Computed values

Co4Ni3 (R-3m), (10-14) surface
functional: r²SCAN+rVV10
E_vac − E_F: 4.91 eV

monoclinic Ta6S, (100) surface, terminated by Ta over Ta and TaS
functional: DFT-r2SCAN
E_vac − E_F: 3.82 eV

Pt-Pd compound Pt7Pd2 (P-31m, trigonal), (0001) surface, 6.8 Å thick layer
functional: DFT (LDA)
E_vac − E_F: 6.15 eV

strontium copper oxide (Sr2Cu2O5) (Pbam, orthorhombic), (010) surface, terminated by O over Sr
functional: DFT-r2SCAN
E_vac − E_F: 5.71 eV

Hf-Zr-Zn compound HfZr4Zn (P4/mmm, tetragonal), (110) surface, 8.9 Å thick layer
functional: DFT-HSE06
E_vac − E_F: 3.85 eV

Bi4Sb3Te (Pm, monoclinic), (10-1) surface, terminated by BiSb2 over Bi
functional: r²SCAN+rVV10
E_vac − E_F: 4.12 eV

strontium lanthanum fluoride (Sr2LaF8) (Immm, orthorhombic), (001) surface, 18.2 Å thick layer
functional: r²SCAN+SOC
E_vac − E_F: 6.64 eV

La-Au-Ga-Al compound La2AuGaAl6 (P4mm, tetragonal), (112) surface, terminated by 2 Al over La2Al4
functional: DFT-r2SCAN
E_vac − E_F: 4.03 eV

cesium cobalt sulfide (CsCo2S2) (I4/mmm, tetragonal), (100) surface, 5.6 Å thick layer
functional: DFT-PBEsol
E_vac − E_F: 3.51 eV

neodymium platinum boride (NdPt2B) (P6222, hexagonal), (0001) surface, terminated by a half-occupied layer of B over NdPt2
functional: DFT-r2SCAN
E_vac − E_F: 3.84 eV

dhcp La (P63/mmc, hexagonal), (10-11) surface
functional: DFT-r2SCAN
E_vac − E_F: 3.01 eV
measured: La (P63/mmc): work function 3.3 eV (thermal work function)

nickel iron sulfide (Ni4FeS4) (I-42m, tetragonal), (101) surface, terminated by Ni over S, Ni, S and NiFe
functional: DFT-r2SCAN
E_vac − E_F: 5.05 eV

PrAu2In4 (Pnma), (100) surface
functional: DFT-r2SCAN
E_vac − E_F: 4.15 eV

hafnium titanium oxide (HfTi2O) (Cmmm, orthorhombic), (100) surface, 11.4 Å thick layer
functional: HSEsol+SOC
E_vac − E_F: 4.09 eV

Sc2RuIr, (110) film, about 9 Å thick, with Pt for the outermost Ir
functional: BEEF-vdW
E_vac − E_F: 4.31 eV

Sc4Sb3Se (Cmmm, orthorhombic), (201) surface
functional: DFT-r2SCAN
E_vac − E_F: 3.83 eV

indium bismuth sulfide (InBiS2), thin (100)-oriented layer, about 12 Å thick, orientation given in the ordered crystal's axes, with tellurium in place of the outermost sulfur
functional: DFT-HSE06
remark: doubtful
E_vac − E_F: 4.36 eV

yttrium tantalum nitride (YTaN2) (Pnma, orthorhombic), (112) surface
functional: DFT-r2SCAN
E_vac − E_F: 3.58 eV

strontium nickel indium antimonide (Sr2Ni4InSb3) (P-4m2, tetragonal), (001) surface, terminated by Sr over Sb
functional: DFT-r2SCAN
E_vac − E_F: 2.19 eV

Sc-Pd-Cu compound Sc2PdCu2, thin (110)-oriented layer, about 12 Å thick, orientation given in the ordered crystal's axes, with silver in place of the outermost copper
functional: DFT-HSE06
E_vac − E_F: 4.01 eV

CaSn3 (Pm-3m), (111) surface, ending in CaSn3 over CaSn3
functional: DFT-r2SCAN
E_vac − E_F: 3.60 eV

Pt-Cu compound Pt2Cu, thin (0001)-oriented layer, thickness of about 13 Å, with substitution of the outermost Pt by Pd
functional: HSE12s
E_vac − E_F: 5.26 eV

Fe-Ga compound Fe6Ga5 (C2/m, monoclinic), (110) surface, terminated by a half-occupied layer of Ga over FeGa
functional: DFT-r2SCAN
E_vac − E_F: 4.38 eV

Sc-Co-Cd-In compound Sc4Co2Cd2In3 (P2/m, monoclinic), (10-2) surface
functional: DFT-r2SCAN
E_vac − E_F: 3.42 eV

molybdenum technetium boride (MoTc2B) (Cmcm, orthorhombic), (010) surface
functional: DFT-r2SCAN
E_vac − E_F: 5.01 eV

Sr3NTe (Pm-3m), (210) surface
functional: DFT-PBEsol
E_vac − E_F: 2.59 eV

tantalum molybdenum chromium nitride (Ta2MoCrN4) (P-6m2, hexagonal), (11-20) surface, 4.2 Å thick layer
functional: HSE12s
remark: doubtful: this k-mesh is coarse for a metal
E_vac − E_F: 3.74 eV

MoSb2S (C2/m), (100) surface, ending in S over Sb
functional: DFT-r2SCAN
E_vac − E_F: 5.31 eV

SnSi8C (Cm), (010) surface, 7.4 Å film
functional: SCAN
E_vac − E_F: 4.98 eV

Ti-V compound TiV3 (P4/nmm, tetragonal), (100) surface, 6.0 Å thick layer
functional: DFT (LDA)
E_vac − E_F: 3.79 eV

scandium iron silicide (ScFe3Si2) (P6/mmm, hexagonal), (21-32) surface
functional: DFT-r2SCAN
E_vac − E_F: 4.22 eV

zirconium tantalum germanide (Zr2TaGe6) (C222, orthorhombic), (001) surface, 6.9 Å thick layer
functional: r²SCAN+rVV10
E_vac − E_F: 3.83 eV